Simulation summary

Task: estimate the r2SCAN+rVV10 result for K3CeBi3S8 [R-3m, No. 166].
Answer: hole mass (in the ab plane) 1.4 m_e and hole mass (along c) 14 m_e

Task: estimate the DFT-r2SCAN result for BaTiGe3O9 [P-6c2].
Answer: electron density of states mass 2.7 m_e, effective density of conduction states at 300 K 1.1e+20 per cm³, distance to the next conduction band 0.04 eV, hole mass 3.9 m_e, hole density of states mass 8.5 m_e and effective density of valence states at 300 K 6.2e+20 per cm³

Task: estimate the DFT-r2SCAN result for Ni6PtSb [P-6m2, No. 187].
Answer: plasma frequency 3.66 eV, rms Fermi velocity 2.14 ×10⁵ m/s, resistivity times mean free path 10.3 ×10⁻¹⁶ Ω m², lowest plasma frequency 3.42 eV, highest plasma frequency 4.10 eV and resistivity times mean free path along best axis 8.50 ×10⁻¹⁶ Ω m²

Task: estimate the DFT-r2SCAN result for Hf3Mn8Al [P3m1, No. 156].
Answer: largest spin moment within a sphere 3.08 μB